Computed values

IrSi3 (P6_3mc) by OFR2 -> net moment per formula unit 0.00 μB
BiIrBa2O6 (P-1) by HSE (remark: other calculations of this phase find no net moment) -> net moment per formula unit 2.0 μB
Pd3CaO4 (Pm-3n) by r²SCAN -> net moment per formula unit 0.00 μB
CuLiSiS3 (Cc) by r2SCAN+rVV10 -> net moment per formula unit 0.00 μB
VTaHf5C3 (P3m1) by r²SCAN (remark: another spin order may be lower) -> net moment per formula unit 1.84 μB
Rh3Lu2Ge5 (C2/c) by r²SCAN -> net moment per formula unit 0.00 μB
half-Heusler BiIrHf (F-43m) by r²SCAN -> net moment per formula unit 0.00 μB
CaO4 (C2) by r²SCAN -> net moment per formula unit 0.00 μB
B32 CdLi by r²SCAN -> net moment per formula unit 0.00 μB
tetragonal OsCoSr2O6 by PBEsol+SOC (remark: other calculations of this phase find no net moment) -> net moment per formula unit 3.81 μB
Ni2LuB2C (I4/mmm) by HSE06+D3 -> net moment per formula unit 0.4 μB
Hf2S (P6_3/mmc) by r²SCAN -> net moment per formula unit 0.00 μB